DFT results

r2SCAN+rVV10 run on Sr2CaTe3 (P-3m1), for T = 300 K finished: lattice contribution to the thermal conductivity along a within one grain of size 100 nm = 4.5 W/m-K, κL along b in a single 100 nm grain = 4.5 W/m-K, κL along c in a single 100 nm grain = 4.4 W/m-K
DFT-r2SCAN run on NaGeTaO5 (C2/c), for T = 300 K finished: lattice contribution to the thermal conductivity along a within one grain of size 100 nm = 2.0 W/m-K, κL along b in a single 100 nm grain = 1.6 W/m-K, κL along c in a single 100 nm grain = 2.9 W/m-K
DFT-r2SCAN run on SrMg3(P2O7)2 (P21/c), for T = 300 K finished: lattice contribution to the thermal conductivity along a within one grain of size 100 nm = 2.7 W/m-K, κL along b in a single 100 nm grain = 2.3 W/m-K, κL along c in a single 100 nm grain = 2.8 W/m-K
r2SCAN+U run on AlMoO4 (Cmmm), for T = 300 K finished: lattice contribution to the thermal conductivity along a within one grain of size 100 nm = 14 W/m-K, κL along b in a single 100 nm grain = 11 W/m-K, κL along c in a single 100 nm grain = 17 W/m-K
r2SCAN+rVV10 run on Ba3Sn2S7 (P21/c), at 300 K finished: lattice contribution to the thermal conductivity along a within one grain of size 100 nm = 0.43 W/m-K, κL along b in a single 100 nm grain = 0.44 W/m-K, κL along c in a single 100 nm grain = 0.46 W/m-K
DFT-r2SCAN run on AuGeP (C2), for T = 300 K finished: lattice contribution to the thermal conductivity along a within one grain of size 100 nm = 7.2 W/m-K, κL along b in a single 100 nm grain = 11 W/m-K, κL along c in a single 100 nm grain = 12 W/m-K
r2SCAN+rVV10 run on RbTbSe2 (R-3m), for T = 600 K finished: lattice contribution to the thermal conductivity along a within one grain of size 100 nm = 1.6 W/m-K, κL along b in a single 100 nm grain = 1.6 W/m-K, κL along c in a single 100 nm grain = 0.89 W/m-K
DFT-r2SCAN run on Mg4CdS5 (P3m1), for T = 300 K finished: lattice contribution to the thermal conductivity along a within one grain of size 100 nm = 12 W/m-K, κL along b in a single 100 nm grain = 12 W/m-K, κL along c in a single 100 nm grain = 1.1 W/m-K
DFT-r2SCAN run on Ca2AgCuF8 (P-1), for T = 300 K finished: lattice contribution to the thermal conductivity along a within one grain of size 100 nm = 2.3 W/m-K, κL along b in a single 100 nm grain = 2.3 W/m-K, κL along c in a single 100 nm grain = 2.2 W/m-K
DFT-r2SCAN run on ZnAlPSe (R3m), at 300 K finished: lattice contribution to the thermal conductivity along a within one grain of size 100 nm = 14 W/m-K, κL along b in a single 100 nm grain = 14 W/m-K, κL along c in a single 100 nm grain = 6.5 W/m-K
r2SCAN+rVV10 run on AgGaTeSe (I212121), for T = 300 K finished: lattice contribution to the thermal conductivity along a within one grain of size 100 nm = 0.52 W/m-K, κL along b in a single 100 nm grain = 0.58 W/m-K, κL along c in a single 100 nm grain = 0.51 W/m-K
r2SCAN+U+rVV10 run on Cs2CuMnCl6 (P4/nmm), for T = 300 K finished: lattice contribution to the thermal conductivity along a within one grain of size 100 nm = 0.87 W/m-K, κL along b in a single 100 nm grain = 0.87 W/m-K, κL along c in a single 100 nm grain = 0.49 W/m-K
DFT-r2SCAN run on Pr2Ta2O7Cl2 (C2/m), for T = 600 K finished: lattice contribution to the thermal conductivity along a within one grain of size 100 nm = 1.9 W/m-K, κL along b in a single 100 nm grain = 4.9 W/m-K, κL along c in a single 100 nm grain = 1.9 W/m-K
r2SCAN+U run on BeCr2O4 (Pnma), for T = 300 K finished: lattice contribution to the thermal conductivity along a within one grain of size 100 nm = 16 W/m-K, κL along b in a single 100 nm grain = 23 W/m-K, κL along c in a single 100 nm grain = 21 W/m-K
DFT-r2SCAN run on Ba2SrTeO6 (R-3), for T = 300 K finished: lattice contribution to the thermal conductivity along a within one grain of size 100 nm = 0.84 W/m-K, κL along b in a single 100 nm grain = 0.84 W/m-K, κL along c in a single 100 nm grain = 0.88 W/m-K
DFT-r2SCAN run on Bi6SeO12 (R-3), for T = 300 K finished: lattice contribution to the thermal conductivity along a within one grain of size 100 nm = 1.1 W/m-K, κL along b in a single 100 nm grain = 1.1 W/m-K, κL along c in a single 100 nm grain = 2.0 W/m-K
DFT-r2SCAN run on Cu2MnGaSe4 (I-42m), for T = 300 K (remark: metallic, and in good metals electrons carry most of the heat; the lattice part leaves out scattering by electrons, so may be too high) finished: lattice contribution to the thermal conductivity along a within one grain of size 100 nm = 3.7 W/m-K, κL along b in a single 100 nm grain = 3.7 W/m-K, κL along c in a single 100 nm grain = 3.4 W/m-K
DFT-r2SCAN run on Sr3CdIrO6 (R-3c), for T = 600 K finished: lattice contribution to the thermal conductivity along a within one grain of size 100 nm = 1.6 W/m-K, κL along b in a single 100 nm grain = 1.6 W/m-K, κL along c in a single 100 nm grain = 2.5 W/m-K
r2SCAN+rVV10 run on HgCd2S3 (Cmc21), at 300 K finished: lattice contribution to the thermal conductivity along a within one grain of size 100 nm = 0.91 W/m-K, κL along b in a single 100 nm grain = 0.90 W/m-K, κL along c in a single 100 nm grain = 1.2 W/m-K
r2SCAN+U run on Ba2CoSi2O7 (P-421m), for T = 300 K finished: lattice contribution to the thermal conductivity along a within one grain of size 100 nm = 1.9 W/m-K, κL along b in a single 100 nm grain = 1.9 W/m-K, κL along c in a single 100 nm grain = 1.7 W/m-K
DFT-r2SCAN run on CuMg2(AsO4)2 (P-1), for T = 600 K finished: lattice contribution to the thermal conductivity along a within one grain of size 100 nm = 5.2 W/m-K, κL along b in a single 100 nm grain = 4.1 W/m-K, κL along c in a single 100 nm grain = 3.7 W/m-K
DFT-r2SCAN run on Sr3LaRhO6 (R-3c), at 300 K finished: lattice contribution to the thermal conductivity along a within one grain of size 100 nm = 2.3 W/m-K, κL along b in a single 100 nm grain = 2.3 W/m-K, κL along c in a single 100 nm grain = 3.6 W/m-K
r2SCAN+U run on FeCO3 (C2/c), for T = 300 K finished: lattice contribution to the thermal conductivity along a within one grain of size 100 nm = 6.5 W/m-K, κL along b in a single 100 nm grain = 6.0 W/m-K, κL along c in a single 100 nm grain = 5.9 W/m-K
DFT-r2SCAN run on Al6Ge5 (R-3c), for T = 600 K finished: lattice contribution to the thermal conductivity along a within one grain of size 100 nm = 1.8 W/m-K, κL along b in a single 100 nm grain = 1.8 W/m-K, κL along c in a single 100 nm grain = 1.9 W/m-K